LDA predicts that W$_2$TiMoSe$_8$ (space group Pmm2) has a volume of the unit cell of 236.1 Å³, a number of formula units Z of 1 and a volume per atom of 19.67 Å³.
vdW-DF3-opt1 gives Ca$_2$Ti$_2$SnO$_8$ (space group C2/m) a unit cell volume of 333.4 Å³, a number of formula units Z of 2 and a volume per atom of 12.82 Å³.
SevenNet-l3i5 (machine-learned potential) gives CsKSF$_6$ (space group P312) a cell volume V of 202.4 Å³ and a number of atoms in the cell of 9.
r2SCAN predicts that TiMo$_5$ (space group C2/m) has a cell volume of 187.2 Å³, a number of atoms in the cell of 12 and a volume per atom of 15.60 Å³.
OFR2 predicts that IrPb (space group Cmcm) has a unit-cell volume (Z = 4) of 165.9 Å³.
r²SCAN-L gives ZrAu$_3$ (space group P6$_3$/mmc) a volume of the conventional unit cell (8 atoms) of 151.3 Å³.
rigid-ion Morse (force field) gives Ba$_3$CaSn$_2$O$_8$ (space group P$\bar{3}$m1) a cell volume V of 252.1 Å³ and a number of formula units Z of 1.
r2SCAN predicts that ErNiC$_2$ (space group Amm2) has a volume of the conventional unit cell of 93.76 Å³, a number of atoms in the cell of 8 and a volume per atom of 11.72 Å³.
MACE-MPA-0 (machine-learned potential) predicts that AlBP$_2$ (space group R3m) has a cell volume V (hexagonal axes) of 192.7 Å³ and a number of atoms in the cell of 12.
r2SCAN gives CuMnF$_4$ (space group P2$_1$/c) a unit-cell volume of 136.7 Å³ and a number of atoms in the cell of 12.
r2SCAN gives LaNi$_2$Sn$_2$ (space group P2$_1$/m) a unit cell volume (10 atoms) of 203.0 Å³.
r2SCAN predicts that Ca$_3$SiS (space group Imma) has a unit cell volume (Z = 4) of 567.0 Å³ and a volume per atom of 28.35 Å³.
r2SCAN gives Zn$_4$Al (space group C2/m) a cell volume (10 atoms) of 147.0 Å³ and a volume per atom of 14.70 Å³.
AM05 predicts that TiCoIrSn (space group I$\bar{4}$m2) has a cell volume of 116.0 Å³ and a number of atoms in the cell of 8.
Stillinger-Weber (force field) predicts that Cd$_2$Zn$_2$Se$_2$TeS (space group P3m1) has a cell volume (8 atoms) of 206.0 Å³.
r2SCAN gives In$_2$C$_3$N$_6$ (space group C2/m) a unit cell volume (Z = 2) of 254.9 Å³.
PBE predicts that scheelite-type PbMoO$_4$ has a cell volume V of 373.7 Å³ and a number of atoms in the cell of 24.
PBE gives TiFeCo2 (space group Fm-3m) a conventional cell volume (Z = 4) of 197.6 Å³ and a volume per atom of 12.35 Å³.
MACE-MPA-0 (machine-learned potential) predicts that Ti3W5 (space group Im-3m) has a conventional cell volume of 255.3 Å³ and a number of formula units Z of 2.
PET-OMat-S (machine-learned potential) gives TiNbNi$_2$ (space group Imma) a unit cell volume of 225.8 Å³ and a number of atoms in the cell of 16.
HSE06 gives Nb$_2$W (space group I4/mmm) a unit cell volume of 102.4 Å³ and a number of atoms in the cell of 6.
WC predicts that Be$_2$SnGeAs$_4$ (space group I$\bar{4}$) has a conventional cell volume of 333.8 Å³, a number of atoms in the cell of 16 and a volume per atom of 20.86 Å³.
PBE predicts that NaLiAl$_2$O$_4$ (space group Pc) has a volume of the conventional unit cell (16 atoms) of 187.1 Å³.
r2SCAN gives LiSr$_2$PdH$_5$ (space group Pmmm) a conventional cell volume of 112.5 Å³ and a number of atoms in the cell of 9.
SevenNet-0 (machine-learned potential) gives FePt$_4$Pd$_4$ (space group I4/mmm) a unit cell volume of 272.6 Å³ and a number of formula units Z of 2.
MACE-MPA-0 (machine-learned potential) predicts that rutile VO$_2$ has a conventional cell volume (6 atoms) of 62.04 Å³.
r²SCAN+rVV10 gives C$_5$H$_8$FNO$_2$ (space group P2$_1$2$_1$2$_1$) a conventional cell volume of 537.2 Å³, a number of formula units Z of 4 and a volume per atom of 7.900 Å³.
PBEsol predicts that Mg$_2$Zn$_3$S$_4$Se (space group I$\bar{4}$m2) has a cell volume V of 422.0 Å³ and a number of formula units Z of 2.
r²SCAN+SOC gives Sr$_2$AsCl (space group R$\bar{3}$m) a volume of the conventional unit cell (hexagonal axes, 12 atoms) of 375.4 Å³.
r²SCAN+D3(BJ) gives HfZrSSe3 (space group C2/m) a unit cell volume of 590.9 Å³ and a number of formula units Z of 4.
PET-OMat-S+D3(BJ) (machine-learned potential) predicts that zinc-blende ZnSe (space group F-43m) has a cell volume (Z = 4) of 181.4 Å³.
r2SCAN predicts that HfZr$_3$Ni$_4$Ga$_2$Sb$_2$ (space group C2) has a volume of the conventional unit cell of 429.5 Å³ and a number of formula units Z of 2.